[PBEsol] Ru2GdSi2 (space group I4/mmm, no. 139): electron phonon coupling lambda (carriers by spin, minority) = 0.29, transport electron phonon coupling (carriers by spin, minority) = 0.30
[r2SCAN] In5AuSr2 (space group Cmcm, no. 63): width of hyperbolic range = 0.00 eV, mean interband ε2 from 800 to 2500 nm = 44
[r2SCAN+rVV10] AlInS3 (space group Cmc21, no. 36): highest phonon frequency = 426 cm-1, highest longitudinal phonon frequency at gamma = 426 cm-1, mean phonon frequency = 230 cm-1, Debye temperature of the mean phonon frequency = 441 K, widest phonon gap = 0 cm-1, zero point energy = 42.8 meV/atom
[r2SCAN] NbCu2EuSr2O8 (space group I4/mcm, no. 140): formation energy = -2.51 eV per atom
[r2SCAN] Sc3SiC (space group Pm-3m, no. 221): formation energy = -0.82 eV per atom
[r2SCAN+rVV10] C10H10ClN3O2S (space group P-1, no. 2): field gradient Vzz (S) = -22.7 ×10²¹ V/m², field gradient's asymmetry (S) = 0.83, quadrupole coupling size (S) = 38.0 MHz, highest NQR line (S) = 21.1 MHz, field gradient Vzz (Cl) = 34.5 ×10²¹ V/m², field gradient's asymmetry (Cl) = 0.03
[HSE06] Tl6SeO12 (space group R-3): calculated least direct gap = 0.75 eV, calculated band gap with spin-orbit coupling = 0.74 eV, calculated least direct gap with spin-orbit coupling = 0.74 eV
[HSE06] WHf2Zr (space group P4/mmm, no. 123): calculated band gap = 0.00 eV
[r2SCAN] Ca8Ga2Si (space group C2/m): resistivity times mean free path along worst axis = 58.7 ×10⁻¹⁶ Ω m², spin polarisation of current = 67 %
[r2SCAN] Y3SbTe2 (space group Immm, no. 71): volume = 29.6 Å³ per atom
[r2SCAN] ZrCu6Al6 (space group Immm): states at the Fermi level = 0.33 per eV per atom
[HSE06] Co2Nb2O7 (space group C2/m): calculated band gap = 3.77 eV